Calculated properties

Compound	Space group	Theory	Remark	Result
Ba3Bi2Te2S4	R-3m	HSE06+SOC	-	a-axis Seebeck coefficient α<sub>a</sub> (undoped, T = 300 K) -257 uV/K; a-axis Seebeck coefficient α<sub>a</sub> (undoped, T = 600 K) -183 uV/K; a-axis Seebeck coefficient α<sub>a</sub> (undoped, T = 900 K) -149 uV/K
intermetallic Ba<sub>2</sub>MgBi<sub>2</sub>	Cmc2<sub>1</sub>	HSE06+SOC	-	undoped Seebeck coefficient at 300 K -382 uV/K; undoped Seebeck coefficient at 600 K -177 uV/K; undoped Seebeck coefficient at 900 K -102 uV/K
silver zinc tin telluride Ag<sub>2</sub>ZnSnTe<sub>4</sub>	I-4	r2SCAN+SOC	The undoped crystal's own electrons and holes change the coefficient by 10 μV/K or more up to 10¹⁹ per cm³ at 600 K and up to 10¹⁹ at 900 K, and the second set's often at heavier doping and lower temperature too. Those values, of which some even have their sign reversed, hang on the gap, and on giving electrons and holes the same relaxation time. r2SCAN usually makes a gap too narrow. HSE06 gives these bands a gap of 0.69 eV	a-axis Seebeck coefficient α<sub>a</sub> (undoped, T = 300 K) -357 uV/K; a-axis Seebeck coefficient α<sub>a</sub> (undoped, T = 600 K) -167 uV/K; a-axis Seebeck coefficient α<sub>a</sub> (undoped, T = 900 K) -92 uV/K; undoped thermopower at 300 K with ∇T along c -302 uV/K; undoped thermopower at 600 K with ∇T along c -136 uV/K; undoped thermopower at 900 K with ∇T along c -30 uV/K
CdCu<sub>2</sub>SiTe<sub>2</sub>S<sub>2</sub>	C2	HSE06+SOC	-	intrinsic thermopower along the most conductive direction at 900 K -470 uV/K; undoped Seebeck coefficient along the second-best conducting direction at 900 K -348 uV/K; 900 K undoped thermopower along the axis of third-highest σ -657 uV/K
lead telluride PbTe	P6<sub>3</sub>/mmc	r2SCAN+SOC	The undoped crystal's own electrons and holes change the coefficient by 10 μV/K or more up to 10²⁰ per cm³ at 300 K, up to 10²¹ at 600 K and up to 10²¹ at 900 K, and the second set's often at heavier doping and lower temperature too. Those values hang on the overlap, and on giving electrons and holes the same relaxation time. r2SCAN can close a real gap. HSE06 gives these bands no gap	a-axis Seebeck coefficient α<sub>a</sub> (undoped, T = 300 K) 45 uV/K; a-axis Seebeck coefficient α<sub>a</sub> (undoped, T = 600 K) 32 uV/K; a-axis Seebeck coefficient α<sub>a</sub> (undoped, T = 900 K) 20 uV/K; undoped thermopower at 600 K with ∇T along c -13 uV/K; undoped thermopower at 900 K with ∇T along c -12 uV/K
copper indium hafnium sulfide CuInHfS<sub>4</sub>	Imma	r2SCAN+SOC	The undoped crystal's own electrons and holes change the coefficient by 10 μV/K or more up to 10¹⁸ per cm³ at 600 K and up to 10¹⁹ at 900 K, and the second set's often at heavier doping and lower temperature too. Those values, of which some even have their sign reversed, hang on the gap, and on giving electrons and holes the same relaxation time. r2SCAN usually makes a gap too narrow. HSE06 gives these bands a gap of 1.29 eV	undoped Seebeck coefficient at 300 K -382 uV/K; undoped Seebeck coefficient at 600 K -204 uV/K; undoped Seebeck coefficient at 900 K -160 uV/K
copper scandium hafnium selenide CuScHfSe<sub>4</sub>	Imma	r2SCAN+SOC	The undoped crystal's own electrons and holes change the coefficient by 10 μV/K or more up to 10¹⁹ per cm³ at 300 K, up to 10²⁰ at 600 K and up to 10²⁰ at 900 K, and the second set's often at heavier doping and lower temperature too. Those values, of which some even have their sign reversed, hang on the gap, and on giving electrons and holes the same relaxation time. r2SCAN usually makes a gap too narrow. HSE06 gives these bands a gap of 0.47 eV	undoped thermopower at 300 K with ∇T along c -19 uV/K; undoped thermopower at 600 K with ∇T along c 9 uV/K; undoped thermopower at 900 K with ∇T along c 27 uV/K
AlBaGeF	P4/nmm	r2SCAN+SOC	The undoped crystal's own electrons and holes change the coefficient by 10 μV/K or more up to 10²⁰ per cm³ at 300 K, up to 10²¹ at 600 K and up to 10²¹ at 900 K, and the second set's often at heavier doping and lower temperature too. Those values hang on the overlap, and on giving electrons and holes the same relaxation time. r2SCAN can close a real gap. HSE06 gives these bands no gap	undoped Seebeck coefficient at 300 K 19 uV/K; undoped Seebeck coefficient at 600 K 33 uV/K; undoped Seebeck coefficient at 900 K 34 uV/K
mercury cadmium sulfide Hg<sub>2</sub>CdS<sub>3</sub>	Cmc2<sub>1</sub>	r2SCAN+SOC	The undoped crystal's own electrons and holes change the coefficient by 10 μV/K or more up to 10¹⁸ per cm³ at 600 K and up to 10¹⁹ at 900 K, and the second set's often at heavier doping and lower temperature too. Those values, of which some even have their sign reversed, hang on the gap, and on giving electrons and holes the same relaxation time. r2SCAN usually makes a gap too narrow. HSE06 gives these bands a gap of 1.02 eV	undoped thermopower at 300 K with ∇T along c -643 uV/K; undoped thermopower at 600 K with ∇T along c -308 uV/K; undoped thermopower at 900 K with ∇T along c -202 uV/K
molybdenum phosphide MoP<sub>2</sub>	Cmc2<sub>1</sub>	r2SCAN+SOC	The undoped crystal's own electrons and holes change the coefficient by 10 μV/K or more up to 10²¹ per cm³ at 300 K, up to 10²¹ at 600 K and up to 10²¹ at 900 K, and the second set's often at heavier doping and lower temperature too. Those values, of which some even have their sign reversed, hang on the overlap, and on giving electrons and holes the same relaxation time. r2SCAN can close a real gap. HSE06 gives these bands no gap	undoped thermopower at 300 K with ∇T along c 7 uV/K; undoped thermopower at 600 K with ∇T along c 10 uV/K; undoped thermopower at 900 K with ∇T along c 10 uV/K
trigonal HoH<sub>3</sub>	-	HSE06 hybrid DFT	-	undoped Seebeck coefficient at 300 K 39 uV/K; undoped Seebeck coefficient at 600 K 27 uV/K; undoped Seebeck coefficient at 900 K 22 uV/K
tetradymite-type Sb<sub>2</sub>Te<sub>2</sub>Se	-	r2SCAN+SOC	The undoped crystal's own electrons and holes change the coefficient by 10 μV/K or more up to 10¹⁸ per cm³ at 300 K, up to 10¹⁹ at 600 K and up to 10²⁰ at 900 K, and the second set's often at heavier doping and lower temperature too. Those values hang on the gap, and on giving electrons and holes the same relaxation time. r2SCAN usually makes a gap too narrow. HSE06 gives these bands a gap of 0.03 eV	undoped Seebeck coefficient at 300 K -33 uV/K